First-principles data

LiNaSe (space group F4̄3m) | DFT (LDA) | cell volume V: 255.8 Å³ | number of atoms in the cell: 12
L12 Ni₃Sn | DFT-PBEsol | volume of the conventional unit cell: 49.77 Å³ | number of atoms in the cell: 4
Hf4CuGe (space group I422) | DFT-r2SCAN | unit cell volume: 226.8 Å³ | number of atoms in the cell: 12
BaBr₆Ca₂ (space group C2/c) | r2SCAN+rVV10 | cell volume V: 1218 Å³ | number of atoms in the cell: 36 | volume per atom: 33.82 Å³
CsSrCl₃ (cesium strontium chloride) (space group Cm) | MACE-MPA-0 (machine-learned potential) (remark: doubtful) | cell volume V: 375.1 Å³ | number of atoms in the cell: 10 | volume per atom: 37.51 Å³
AsF₆LiRb₂ (space group Fm3̄m) | r2SCAN+D3(BJ)-ATM | cell volume (40 atoms): 575.9 Å³
Cl₃HgK (space group Pm3̄m) | DFT-PBE | unit cell volume: 152.2 Å³ | number of formula units Z: 1
CaRuPtSi2 (space group I-4m2) | LAK | cell volume (Z = 2): 171.2 Å³
SrZrSe₃ (strontium zirconium selenide) (space group Pnma) | HSE06+D3 | unit cell volume (20 atoms): 488.8 Å³ | volume per atom: 24.44 Å³
Hf2TiS3Se3 (space group P3m1) | optPBE-vdW | volume of the unit cell (Z = 1): 213.4 Å³ | volume per atom: 23.71 Å³
As₃Ga₄P (space group P4̄3m) | GFN1-xTB (tight binding) | cell volume: 188.8 Å³ | number of formula units Z: 1 | volume per atom: 23.59 Å³
Al₃As₂InP₂ (space group Pmm2) | DFT (LDA) | cell volume: 178.2 Å³ | number of formula units Z: 1
orthorhombic chromium molybdate (space group Pbcn) | r2SCAN+U | unit-cell volume: 1091 Å³ | number of formula units Z: 4
BC₂V₆ (space group R3̄) | DFT-PBEsol | conventional cell volume (hexagonal axes, Z = 3): 292.6 Å³ | volume per atom: 10.84 Å³
AuSn3Se4 (space group I4/mmm) | r2SCAN+rVV10 | unit cell volume (16 atoms): 392.6 Å³
FeSnSbO6 (space group P42nm) | r2SCAN+U | unit-cell volume: 205.7 Å³ | number of atoms in the cell: 18
Ba₁₀Ca₆Sr (space group C2/m) | DFT-r2SCAN | volume of the unit cell (34 atoms): 1987 Å³ | volume per atom: 58.45 Å³
Mg3CrO6 (space group R3) | B1WC | unit-cell volume (hexagonal axes): 294.9 Å³ | number of formula units Z: 3
cubic zirconia | PET-OMat-S (machine-learned potential) | volume of the conventional unit cell: 134.0 Å³ | number of atoms in the cell: 12 | volume per atom: 11.17 Å³
NaGdS₂ (sodium gadolinium sulfide) (space group R3̄m) | PET-OMat-S (machine-learned potential) | cell volume (hexagonal axes, 12 atoms): 282.4 Å³
FeP₃O₉ (iron(III) metaphosphate) (space group P1̄) | r2SCAN+U | cell volume: 316.4 Å³ | number of formula units Z: 2
Ge₅Ir₅Li₃Ru₃Sn₃Ta₈ (space group R3m) | DFT-r2SCAN | unit cell volume (hexagonal axes): 1363 Å³ | number of atoms in the cell: 81
Al₂BLaOs₂ (space group P4/mmm) | DFT-r2SCAN | unit cell volume (Z = 1): 101.2 Å³ | volume per atom: 16.87 Å³
Ag₂Al₂Au₃Cu₂ (space group P3m1) | DFT-PBEsol | unit cell volume: 137.9 Å³ | number of atoms in the cell: 9
AuInSi (space group I4mm) | rev-vdW-DF2 | volume of the unit cell: 119.7 Å³ | number of atoms in the cell: 6
CuIn₉Ni₅ (space group P31m) | DFT-PBEsol | unit cell volume (15 atoms): 262.6 Å³ | volume per atom: 17.50 Å³
NbFeOsAl (space group F-43m) | DFT-r2SCAN | cell volume V: 222.9 Å³ | number of atoms in the cell: 16 | volume per atom: 13.93 Å³
Ca₂Na₂Nb₆O₃₆Te₃W₃ (space group P3̄m1) | DFT-r2SCAN | cell volume (52 atoms): 697.3 Å³
BeC₂Li₂Si (space group I4̄2d) | DFT-r2SCAN | cell volume V (24 atoms): 198.2 Å³
beta-beryllium iodide | LAK | unit cell volume: 3376 Å³ | number of formula units Z: 32
LaSe (lanthanum monoselenide) (space group Immm) | DFT-PBEsol | unit cell volume (Z = 2): 109.0 Å³
CCo₂N (space group P6̄m2) | DFT-PBEsol | cell volume V: 31.40 Å³ | number of formula units Z: 1